DFT results

With DFT (r2SCAN), we obtain for Sc2MnRb2S6 [No. 12] an effective density of states in the valence band at room temperature of 3.1e+19 per cm³, an energy separation to the next valence band of the same spin of 0.00 eV and an energy offset to the valence-band maximum of the other spin channel of 0.07 eV.
Calculations on ULi2Cl6 [No. 163] with r²SCAN+rVV10 yield an effective density of states in the valence band at room temperature of 1.5e+21 per cm³, an energy separation to the next valence band of the same spin of 0.00 eV and an energy offset to the valence-band maximum of the other spin channel of 2.26 eV.
With r²SCAN+U, we obtain for NiV3(PO4)4 [Pm] an effective density of states in the valence band at room temperature of 1.8e+20 per cm³, an energy separation to the next valence band of the same spin of 0.13 eV and an energy offset to the valence-band maximum of the other spin channel of 1.62 eV.
Calculations on HgPuP2O8 [No. 12] with DFT (r2SCAN) yield an effective density of states in the valence band at room temperature of 1.4e+20 per cm³, an energy separation to the next valence band of the same spin of 0.18 eV and an energy offset to the valence-band maximum of the other spin channel of 0.83 eV.